Simulation summary

r2SCAN+DMFT at 600 K with a fixed double counting run on V-Bi compound VBi₃ in Cmce, #64, double counting: fixed, bands: r2scan, kelvin: 600 finished: magnetic ions' share of the states at the poorer edge of the gap by DMFT, taken as 0 if there is no gap or a wide band sets it = 0.00 %
MS1 run on beta1-Cu3Al in Fm-3m, +1% uniaxial strain along [111], other dimensions held finished: density of states within about 0.2 eV of the Fermi level = 0.260 states/eV per atom, mean Fermi velocity = 12.00 10⁵ m/s, energy relative to the unstrained cell = 0.306 meV/atom, uniaxial stress, positive in tension = 3.151 GPa
HSE06 + SOC run on AgAsS in Pnma, #62 finished: undoped Seebeck coefficient (c, 300 K) = 126 μV/K, undoped Seebeck coefficient (c, 600 K) = 219 μV/K, undoped Seebeck coefficient (c, 900 K) = 256 μV/K
r²SCAN run on CsNa₃U₄Mo₂O₂₀ in P-1, #2 finished: energy above hull = 0.0 meV/atom, cohesive energy = 5.94 eV/atom, density = 5.64 g/cm³, formation energy with spin-orbit coupling = -2.829 eV/atom
r2SCAN+U+rVV10 run on MoBr2Cl2 in C2/m finished: formation energy = -0.8 eV/atom
r²SCAN run on Sc6AlBi2 in P-62m finished: mean Bader basin volume (Sc) = 15.3 Å³, mean Bader basin volume (Al) = 39.0 Å³, mean Bader basin volume (Bi) = 43.4 Å³
r²SCAN run on BiB₃O₆ in Pca2₁, #29 finished: density = 6.34 g/cm³, energy above competing phases = -18 meV/atom, cohesive energy = 6.10 eV/atom [experiment: BiB3O6 (α, C2): density = 5.033 g/cm³ (single crystal)]
r2SCAN+rVV10 run on InSnS2 in P4/mmm, (110) surface finished: surface energy = 0.3 J/m2
HSE06 run on C7H5F2NO2 in P212121 finished: calculated band gap = 4.9 eV
r²SCAN run on Fe-Pt-Al compound FePt₉Al₂ in P4/mmm, #123 finished: log moment slope with log volume = 0.26, hydrostatic bulk modulus = 249 GPa
HSE06 run on Ba3Ca2Ge2N6 in C2/m finished: calculated least direct gap = 2.86 eV
r²SCAN run on Ta-Pb compound Ta₃Pb in I-42m, #121, -1.5% biaxial strain in the (110) plane finished: density of states within about 0.4 eV of the Fermi level = 0.534 states/eV per atom, energy relative to the unstrained cell = 8.382 meV/atom, mean in-plane stress, positive in tension = -4.556 GPa
r2SCAN + SOC run on Ba₂GeAs₂ in P2₁/c, #14 (remark: The undoped crystal's own electrons and holes change the coefficient by 10 μV/K or more up to 10¹⁸ per cm³ at 600 K and up to 10¹⁹ at 900 K, and the second set's often at heavier doping and lower temperature too. Those values, of which some even have their sign reversed, hang on the gap, and on giving electrons and holes the same relaxation time. r2SCAN usually makes a gap too narrow. HSE06 gives these bands a gap of 0.91 eV) finished: undoped conductivity over relaxation time (best conducting, 600 K) = 0.018 ×10¹⁸ per Ω m s, undoped conductivity over relaxation time (best conducting, 900 K) = 0.28 ×10¹⁸ per Ω m s, undoped conductivity over relaxation time (second, 600 K) = 0.0082 ×10¹⁸ per Ω m s, undoped conductivity over relaxation time (second, 900 K) = 0.13 ×10¹⁸ per Ω m s, undoped conductivity over relaxation time (third, 600 K) = 0.0071 ×10¹⁸ per Ω m s, undoped conductivity over relaxation time (third, 900 K) = 0.097 ×10¹⁸ per Ω m s
r²SCAN run on Ca-Ni-Zn compound CaNi₂Zn₃ in P6/mmm, #191 finished: mean Bader basin volume (Ca) = 13.2 Å³, mean Bader basin volume (Ni) = 15.7 Å³, mean Bader basin volume (Zn) = 15.9 Å³
HSE06 + SOC run on Y₄N₂Se₂S in C2/m, #12, electrons finished: Seebeck coefficient at 600 K (doping 1e+18 per cm³) = -642 μV/K, Seebeck coefficient at 600 K (doping 1e+19 per cm³) = -444 μV/K, Seebeck coefficient at 600 K (doping 1e+20 per cm³) = -245 μV/K, Seebeck coefficient at 600 K (doping 1e+21 per cm³) = -57 μV/K
PET-MAD-S 1.6 (machine-learned potential) run on B1 InAs, neutral As monovacancy, 32-atom cell, As-rich finished: formation energy = 0.0 eV
r2SCAN+rVV10 and r2SCAN run on K₄PdP₂S₈ in P-1, #2 finished: strongest infrared line = 557 cm-1, strongest infrared line's intensity = 1413 km/mol, total infrared intensity = 3693 km/mol, highest polar longitudinal frequency = 625 cm-1
r²SCAN run on La2Ru3Ge in R-3m finished: shear modulus = 32.1 GPa, Young's modulus = 89.2 GPa, Poisson ratio = 0.39, density = 9.59 g/cm³, hydrostatic bulk modulus = 135 GPa, universal anisotropy index = 0.36
r2SCAN with HSE06 band edges run on inverse spinel Zn₂SnO₄ in P4₁22, #91, Ho incorporated on the Zn sublattice, site 4c at 0.25 0.25 0.38, in the growth that favours it most finished: formation energy with Fermi level in mid gap = -0.19 eV
PET-OMat-S (machine-learned potential) run on Zr4SiGe in Imma finished: lowest optical phonon at the zone centre (negative if imaginary) = 68.75 cm⁻¹
r²SCAN run on beryllium zinc tin arsenide (BeZnSn₂As₄) in I-42m, #121 finished: rms displacement at 298 K (As, c) = 0.088 Å, rms displacement at 298 K (As, perpendicular to c) = 0.089 Å
r²SCAN run on Ti-Nb-Ni-Zn compound Ti₂NbNi₂Zn₂ in R-3m, #166 finished: interband ε2 (0.5 eV) = 87, interband ε2 (0.75 eV) = 68, interband ε2 (1 eV) = 38, interband ε2 (1.25 eV) = 34, interband ε2 (1.5 eV) = 28, interband ε2 (2 eV) = 20
r²SCAN run on magnesium ruthenium antimonide (MgRu₂Sb) in Fm-3m, #225 finished: wavelength (dip in reflectance) = 420 nm, reflectance (dip in reflectance) = 41 %
r2SCAN+U run on TlNiAsO4 in R-3 finished: sizes of spin moments (with spin-orbit coupling, Ni) = 1.71 μB